Q: What does r2SCAN+DMFT at 600 K with no U on the anions and a fixed double counting give for Mn2ZnTe4 [Fd-3m]?
A: The T_vis of a 10 nm metal film from DMFT is 40 %, the computed paramagnetic-state gap in the dynamical mean-field theory calculation of optical properties is 0.0 eV, the ∫σ_DMFT(ω)dω/∫σ_band(ω)dω for ħω below 0.5 eV is 100 %, the DMFT absorption coefficient at 5000 nm is 20.0 per μm, the reflectance at a wavelength of 5000 nm from dynamical mean-field theory is 78 % and the share of incident solar energy absorbed by a flat surface in DMFT is 56.4 %.